Within DFT (r2SCAN), BaNb2Co2As4 [Pmna] is found to have a V/N of 22.4 Å3/atom.